{"formula": "TiW2MoSi8", "sg": "Pmmm", "xc": "hybrid DFT (HSE06)", "volume of the unit cell [Å³]": 161.3, "number of formula units Z": 1, "volume per atom [Å³]": 13.44}
{"formula": "ZrTi₂PdSi₄", "sg": "Pmmm", "xc": "DFT-LDA", "cell volume [Å³]": 117.0, "number of atoms in the cell": 8}
{"formula": "ordered Ge₀.₅Si₂.₅N₄", "sg": "Cc", "xc": "DFT (r2SCAN)", "unit cell volume [Å³]": 600.9, "number of atoms in the cell": 56}
{"formula": "ZnSeS2", "sg": "Ama2", "xc": "DFT (r2SCAN)", "cell volume (16 atoms) [Å³]": 373.1}
{"formula": "ordered Mg₀.₅Zn₀.₅", "sg": "Pmma", "xc": "DFT (PBE)", "conventional cell volume [Å³]": 71.95, "number of atoms in the cell": 4}
{"formula": "Au₂InGaS₄", "sg": "I-42m", "xc": "DFT (r2SCAN)", "volume of the unit cell [Å³]": 361.5, "number of formula units Z": 2, "volume per atom [Å³]": 22.59}
{"formula": "MgCu₂", "sg": "P6₃/mmc", "xc": "DFT (r2SCAN)", "volume of the unit cell (12 atoms) [Å³]": 168.6}
{"formula": "BaPb₂", "sg": "P-3m1", "xc": "DFT (r2SCAN)", "volume of the unit cell [Å³]": 114.0, "number of formula units Z": 1}
{"formula": "1T-PdSe₂", "sg": "P-3m1", "xc": "MACE-MPA-0 (machine-learned potential)", "unit cell volume (3 atoms) [Å³]": 61.22}
{"formula": "TiTaPtZn", "sg": "P4mm", "xc": "PET-MAD-S 1.6 (machine-learned potential)", "cell volume (4 atoms) [Å³]": 63.76, "volume per atom [Å³]": 15.94}
{"formula": "W2Hf2S5Se3", "sg": "P3m1", "xc": "PBE+D3(BJ)", "conventional cell volume [Å³]": 241.9, "number of formula units Z": 1}
{"formula": "scheelite SrWO₄", "xc": "PET-OMat-S (machine-learned potential)", "unit cell volume (Z = 4) [Å³]": 367.9}
{"formula": "CaLa₂Ni₂", "sg": "P4/mbm", "xc": "DFT (r2SCAN)", "cell volume V (10 atoms) [Å³]": 250.0, "volume per atom [Å³]": 25.00}
{"formula": "Eu4Au9Hg13", "sg": "P-6m2", "xc": "PBE+U", "volume of the unit cell (26 atoms) [Å³]": 652.9}
{"formula": "LiHS", "sg": "Ama2", "xc": "SevenNet-0 (machine-learned potential)", "cell volume V (Z = 4) [Å³]": 194.0, "volume per atom [Å³]": 16.17}
{"formula": "Pd₅Co", "sg": "P4/mmm", "xc": "PET-OMat-S (machine-learned potential)", "remark": "not the ground state", "conventional cell volume [Å³]": 87.85, "number of atoms in the cell": 6, "volume per atom [Å³]": 14.64}